Q: What does r²SCAN give for AcGa2H in P3m1?
A: The crystallographic density Dx is 7.79 g/cm³, the energy above the convex hull of competing phases is -10 meV/atom, the E_coh is 3.55 eV per atom and the D(EF) is 0.01 per eV per atom.

Q: What does r2SCAN+SOC give for alpha-Sn in Fd-3m?
A: The near-Fermi-level density of states (DOS, window half-width ≈ 0.2 eV) is 0.039 states/eV per atom.